| Compound | Symmetry | System | Functional | Remark | Result |
|---|---|---|---|---|---|
| amorphous 41In2O3–23Ga2O3–36.1ZrO2 (mol%) | - | - | r²SCAN with HSE06's shift | a learned potential made the glass | index of refraction at 633 nm 2.069 |
| Y3Cu4Ge4 | Immm | As at infinite dilution | r²SCAN | it replaces Ge | heat of solution ΔH_sol at the solubility limit 0.63 eV; ΔV -0.6 Å³ per solute atom |
| K3Cd2PdF9 | P-3m1 | - | r²SCAN | - | average Bader volume of K 21.0 Å3; average Bader volume of Cd 13.6 Å3; average Bader volume of Pd 14.3 Å3; average Bader volume of F 15.9 Å3 |
| C11H10AgF3N6O3S | P-1 | - | r²SCAN+rVV10 | - | E_f -0.30 eV/atom |
| SrInAl | Pnma | - | r²SCAN | - | PDOS(E_F) of strontium 4d orbitals per eV per atom of Sr 0.20; PDOS(E_F) of indium 5s orbitals per eV per atom of In 0.034; PDOS(E_F) of indium 5p orbitals per eV per atom of In 0.15; PDOS(E_F) of aluminum 3p orbitals per eV per atom of Al 0.16 |
| TiGe2 | P6222 | - | r²SCAN | - | α_V/3 at 300 K 12.8 ppm/°C; mean coefficient of linear thermal expansion from 300 to 1000 K 13.5 ppm/°C; mean linear CTE at 300 K (full QHA) 13.7 ppm/°C; electronic contribution to the thermal expansion coefficient 0.1 ppm/°C; Gruneisen constant at 300 K 1.89; thermal pressure slope α_V·K_T at 300 K 4.7 MPa/K |
| C26H30Cu2N4O10 | P-1 | - | r²SCAN+rVV10 | - | stiffness coefficient c11 39.6 GPa; stiffness coefficient c12 25.1 GPa; stiffness coefficient c13 9.3 GPa; stiffness coefficient c22 27.5 GPa; stiffness coefficient c23 15.4 GPa; stiffness coefficient c33 35.8 GPa |
| double perovskite barium manganese tungstate (111) | Fm-3m | - | r²SCAN+U | may be polar | specific surface energy 1.38 J m⁻² |